Computed values

* β-silicon nitride (P6$_3$/m, #176): DFT (PBE) volume of the unit cell (Z = 2) 148.7 Å³
* Ni3MnFe2O8 (Imma): HSE06 hybrid DFT volume of the unit cell 569.0 Å³, number of formula units Z 4, volume per atom 10.16 Å³
* NiBiSe (P2$_1$3, #198): AM05 volume of the unit cell 237.8 Å³, number of formula units Z 4
* Li$_3$Cu$_6$Cl$_5$ (P4/mmm, #123): optB86b-vdW volume of the unit cell 225.7 Å³, number of formula units Z 1